## Bi₂GeSe₄ (space group R3̄m)
r2SCAN+SOC results
remark: The undoped crystal's own electrons and holes change the coefficient by 10 μV/K or more up to 10¹⁹ per cm³ at 600 K and up to 10²⁰ at 900 K, and the second set's often at heavier doping and lower temperature too. Those values hang on the gap, and on giving electrons and holes the same relaxation time. r2SCAN usually makes a gap too narrow. HSE06 gives these bands a gap of 0.33 eV
Seebeck coefficient S of the undoped material at 300 K: -65 μV K⁻¹
Seebeck coefficient S of the undoped material at 600 K: 15 μV K⁻¹
Seebeck coefficient S of the undoped material at 900 K: 41 μV K⁻¹